{"compound": "Cs2CaCd2S4", "space_group": "C2/m", "system": "on the lattice of Cs2CaCd2Se4", "method": "WC", "theoretical minimum direct energy gap [eV]": 1.824}